DFT results

According to r²SCAN, KNaCd₃O₄ (No. 8) has a magnetic moment per formula unit of 0.00 μB. According to r²SCAN+rVV10, PuTe (plutonium monotelluride) (No. 225) has a total spin moment of 0.00 μB per formula unit. According to r²SCAN, Sb₂Ni₂Ga₂O₉ (No. 55) (remark: another spin order may be lower) has a total magnetization of 3.3 μB per formula unit. At the r²SCAN level, AgMnV2O6 (Cmcm) (remark: another spin order may be lower) shows a total magnetization of 6.0 μB per formula unit. According to r²SCAN, Sc₂As (No. 62) has a total spin moment of 0.98 μB/formula unit. At the LAK level, MoFeIn (No. 107) (remark: another spin order may be lower) shows a total magnetic moment of 1.96 μB per formula unit. At the r²SCAN level, Ni₄N (tetranickel nitride) (No. 221) shows a total magnetization of 0.84 μB per formula unit. At the r²SCAN level, Ti₃Co₅B₂ (No. 127) shows a magnetic moment of 0.00 μB/formula unit. At the r²SCAN+U level, Zn₂VO₄ (No. 91) shows a total magnetic moment of 0.00 μB per formula unit. At the HSE level, SrAgAsO₄ (No. 62) shows a net magnetic moment of 0.00 μB/formula unit. According to GGA-PBE, AgCoAlO₃ (No. 44) (remark: not the ground state) has a magnetic moment per formula unit of 3.02 μB. At the GGA-PBEsol level, TaCo₄Al₃ (No. 139) shows a total magnetic moment of 2.07 μB/formula unit.